DFT results

We ran DFT-r2SCAN on Ra2Ag5AmS6 in C2/m and found that its cell volume V is 679.0 Å³ and its number of formula units Z is 2.

We ran DFT-r2SCAN on In2Ga2P3Sb in Cm and found that its cell volume V (16 atoms) is 401.2 Å³.

When RbLiCl2 in P4/nmm is calculated with r²SCAN+rVV10, the cell volume V is 202.2 Å³ and the number of formula units Z is 2.

We ran DFT-r2SCAN on As4SeS4 in C2/c and found that its cell volume V is 993.6 Å³, its number of atoms in the cell is 36 and its volume per atom is 27.60 Å³.

We ran HSEsol on RbLi3TiS4 in R3m and found that its cell volume V (hexagonal axes) is 664.7 Å³ and its number of formula units Z is 3.

We ran DFT-r2SCAN on Na3AlF6 in R3 and found that its cell volume V (hexagonal axes) is 357.0 Å³, its number of formula units Z is 3 and its volume per atom is 11.90 Å³.

We ran DFT-HSE06 on wurtzite GaSb and found that its cell volume V is 115.7 Å³, its number of atoms in the cell is 4 and its volume per atom is 28.92 Å³.

When zinc-blende GaP is calculated with GFN1-xTB (tight binding), the cell volume V is 180.4 Å³ and the number of formula units Z is 4.

When Ti4PbC2Se in P-6m2 is calculated with DFT-PBEsol, the cell volume V is 113.0 Å³ and the number of formula units Z is 1.

When Cd2P3Cl in C2/c is calculated with SevenNet-l3i5+D3(BJ) (machine-learned potential), the cell volume V is 524.0 Å³ and the number of formula units Z is 4.

We ran r²SCAN+U on LaMn3Ga4O12 in Im-3 and found that its cell volume V (Z = 2) is 407.6 Å³ and its volume per atom is 10.19 Å³.

We ran r²SCAN+rVV10 on BaAcAlS4 in P2_1/m and found that its cell volume V (14 atoms) is 370.7 Å³.

When Y2ZrO5 in Cmcm is calculated with DFT-r2SCAN, the cell volume V is 449.6 Å³ and the number of atoms in the cell is 32.

We ran SG4 on GaSH in P-6m2 and found that its cell volume V (Z = 1) is 34.94 Å³.

When Sr2Mg3S5 in R-3m is calculated with DFT-r2SCAN, the cell volume V (hexagonal axes, 30 atoms) is 639.6 Å³.

We ran PET-MAD-S 1.6 (machine-learned potential) on zinc-blende HfC and found that its cell volume V is 126.8 Å³ and its number of formula units Z is 4.